Calculated properties

Formula	Space group	System	Functional	Result
Ir2Zn2B	Cmcm	-	r²SCAN	energy above the ground-state hull 0.0 meV atom⁻¹; cohesive energy (E_coh) 5.01 eV atom⁻¹; DOS(EF) 0.24 per eV per atom; bare linear specific-heat coefficient γb 2.85 mJ/(mol K²); density 13.81 g/cm^3; formation enthalpy with spin-orbit coupling -0.316 eV atom⁻¹
KRuRhAs2	I-4m2	-	r²SCAN	energy above the ground-state hull 0.0 meV atom⁻¹; cohesive energy (E_coh) 4.31 eV atom⁻¹; DOS(EF) 0.27 per eV per atom; bare linear specific-heat coefficient γb 3.20 mJ/(mol K²); density 6.01 g/cm^3
Pd3S2	R32	(0001) surface, 10.3 Å film	PBEsol+DMFT	electronic specific-heat coefficient γ 4.990 mJ/(mol K²)
La3Zn3Ga8	C2/m	-	r²SCAN	energy above the ground-state hull 84 meV atom⁻¹; cohesive energy (E_coh) 3.31 eV atom⁻¹; DOS(EF) 0.34 per eV per atom; bare linear specific-heat coefficient γb 11.3 mJ/(mol K²); density 6.89 g/cm^3
Ca2Pd2Al	C2/c	-	r²SCAN	vibrational contribution to the entropy at 50 K 18.5 J/(mol K); vibrational contribution to the entropy at 100 K 62.0 J/(mol K); vibrational contribution to the entropy at 200 K 130.5 J/(mol K); vibrational contribution to the entropy at 298 K 176.5 J/(mol K); vibrational contribution to the entropy at 600 K 261.5 J/(mol K); vibrational contribution to the entropy at 1000 K 324.5 J/(mol K)
Ti8Al4CN3	P-3m1	-	r²SCAN	energy above the ground-state hull 3 meV atom⁻¹; cohesive energy (E_coh) 5.78 eV atom⁻¹; DOS(EF) 0.45 per eV per atom; bare linear specific-heat coefficient γb 17.0 mJ/(mol K²); density 4.27 g/cm^3
NaFeTc2O8	C2/m	-	r2SCAN+U	energy above the ground-state hull 108 meV atom⁻¹; DOS(EF) 0.29 per eV per atom; bare linear specific-heat coefficient γb 8.3 mJ/(mol K²); density 3.77 g/cm^3
CaLaGa	Cmcm	-	r²SCAN	energy above the ground-state hull 64 meV atom⁻¹; cohesive energy (E_coh) 3.40 eV atom⁻¹; DOS(EF) 0.52 per eV per atom; bare linear specific-heat coefficient γb 3.69 mJ/(mol K²); density 4.17 g/cm^3
CuMn5(PO4)6	P1	-	r2SCAN+U	energy above the ground-state hull 68 meV atom⁻¹; DOS(EF) 0.09 per eV per atom; bare linear specific-heat coefficient γb 7.6 mJ/(mol K²); density 3.53 g/cm^3
Y3MnAlS7	P6_3	-	r²SCAN	vibrational contribution to the entropy at 50 K 28 J/(mol K); vibrational contribution to the entropy at 100 K 101 J/(mol K); vibrational contribution to the entropy at 200 K 241 J/(mol K); vibrational contribution to the entropy at 298 K 343 J/(mol K); vibrational contribution to the entropy at 600 K 541 J/(mol K); vibrational contribution to the entropy at 1000 K 692 J/(mol K)
YAgO2	P6_3/mmc	-	r²SCAN	CV at 50 K 23.6 J/(mol K); CV at 100 K 42.8 J/(mol K); CV at 200 K 70.0 J/(mol K); CV at 298 K 82.8 J/(mol K); CV at 600 K 94.8 J/(mol K); CV at 1000 K 98.0 J/(mol K)
Ag2(BF4)F2	Pmc2_1	-	r²SCAN	energy above the ground-state hull 38 meV atom⁻¹; cohesive energy (E_coh) 4.00 eV atom⁻¹; DOS(EF) 0.22 per eV per atom; bare linear specific-heat coefficient γb 4.59 mJ/(mol K²); density 4.25 g/cm^3
Cs4Pa3O10	I4/mmm	-	r²SCAN	energy above the ground-state hull 24 meV atom⁻¹; cohesive energy (E_coh) 5.98 eV atom⁻¹; DOS(EF) 0.39 per eV per atom; bare linear specific-heat coefficient γb 15.5 mJ/(mol K²); density 7.12 g/cm^3; formation enthalpy with spin-orbit coupling -3.062 eV atom⁻¹
orthorhombic PdSn	-	uniaxial [010] strain of -1.6%	PBEsol+DMFT	electronic specific-heat coefficient γ 1.060 mJ/(mol K²)
LaYGa2Al2	P-3m1	-	r²SCAN	energy above the ground-state hull 30 meV atom⁻¹; cohesive energy (E_coh) 4.16 eV atom⁻¹; DOS(EF) 0.45 per eV per atom; bare linear specific-heat coefficient γb 6.42 mJ/(mol K²); density 5.06 g/cm^3
HfCoGe	Pnma	-	PBEsol+DMFT	electronic specific-heat coefficient γ 6.576 mJ/(mol K²)